First-principles data

[r2SCAN meta-GGA] monoclinic Am1 B4 O12 Sc3 [No. 5]: M_tot per f.u. = 6.0 μB
[HSE06 hybrid DFT] monoclinic Ca1 Ge1 O5 Sn1 [No. 15]: total spin moment per formula unit = 0.00 μB
[HSE06 hybrid DFT] Na2ZrSe3 [C2/m]: M_tot = 0.00 μB per formula unit
[GGA-PBEsol] monoclinic Al1 Co2 Cu1 Pt4 [No. 8] (remark: another spin order may be lower): magnetic moment = 3.32 μB per formula unit